{"formula": "TaRh₂Zn", "sg": "Pmmm, No. 47", "xc": "r2SCAN+SOC", "cell volume (Z = 1) [Å³]": 58.44}
{"formula": "Zr6CN5", "sg": "P-31m", "xc": "DFT (r2SCAN)", "cell volume (Z = 1) [Å³]": 146.7}
{"formula": "MgTiSnO₅", "sg": "Cmc2₁, No. 36", "xc": "SevenNet-l3i5 (machine-learned potential)", "volume of the unit cell (Z = 4) [Å³]": 403.8}
{"formula": "Hf₄Zr₈Ag₃Au", "sg": "I4/mmm, No. 139", "xc": "DFT (r2SCAN)", "unit cell volume [Å³]": 682.1, "number of atoms in the cell": 32, "volume per atom [Å³]": 21.31}
{"formula": "Ra₂LaTaO₆", "sg": "C2/m, No. 12", "xc": "hybrid DFT (HSE06)", "unit cell volume (20 atoms) [Å³]": 332.6}
{"formula": "Mg₂SnS₃", "sg": "P3̄m1, No. 164", "xc": "DFT (LDA)", "unit cell volume [Å³]": 114.3, "number of formula units Z": 1}
{"formula": "Hf2VSi2Ge", "sg": "Cmmm", "xc": "r2SCAN+SOC", "unit cell volume (12 atoms) [Å³]": 194.4}
{"formula": "Ga4PAs2Sb", "sg": "Amm2", "xc": "PET-OMAD-S (machine-learned potential)", "unit cell volume (16 atoms) [Å³]": 374.8}
{"formula": "InGa₂NpCl₆", "sg": "R3, No. 146", "xc": "r2SCAN+rVV10", "unit cell volume (hexagonal axes) [Å³]": 867.6, "number of atoms in the cell": 30, "volume per atom [Å³]": 28.92}
{"formula": "ZrTiC₂", "sg": "Pmmn, No. 59", "xc": "MACE-MPA-0 (machine-learned potential)", "unit-cell volume (8 atoms) [Å³]": 94.68}
{"formula": "BaMn₂PbGe", "sg": "Cmcm, No. 63", "xc": "DFT (r2SCAN)", "remark": "not the ground state", "volume of the unit cell [Å³]": 517.2, "number of atoms in the cell": 20, "volume per atom [Å³]": 25.86}
{"formula": "MgAu₂In₂", "sg": "Pmmn, No. 59", "xc": "DFT (r2SCAN)", "unit cell volume [Å³]": 212.2, "number of formula units Z": 2}
{"formula": "Tl₃HgBr₄", "sg": "P4/mmm, No. 123", "xc": "r2SCAN+rVV10", "unit cell volume (Z = 2) [Å³]": 510.6}
{"formula": "HfSn₂S₆", "sg": "R3̄, No. 148", "xc": "PET-OMAD-S+D3(BJ) (machine-learned potential)", "unit cell volume (hexagonal axes) [Å³]": 568.4, "number of formula units Z": 3, "volume per atom [Å³]": 21.05}
{"formula": "Pb₂CdF₆", "sg": "Immm, No. 71", "xc": "DFT (r2SCAN)", "cell volume (Z = 2) [Å³]": 284.0, "volume per atom [Å³]": 15.78}
{"formula": "GaAl₃As₃Bi", "sg": "R3m, No. 160", "xc": "DFT (PBEsol)", "cell volume V (hexagonal axes) [Å³]": 598.5, "number of atoms in the cell": 24}